1. BaCu2S2 (No. 14): r2SCAN total spin moment 0.00 μB per formula unit
2. RaOs4Sb12 (No. 204): r2SCAN total spin moment 0.00 μB per formula unit